At the r2SCAN level, Zn6InGa12 (R-3m, #166) shows an enthalpy of formation of 0.10 eV per atom.
At the r2SCAN level, Sc6Ir5Ge (Immm, #71) shows a CIE 1976 lightness of 75, an a* (CIELAB colour) of 8, a CIELAB b* of 19 and a C*ab of 20.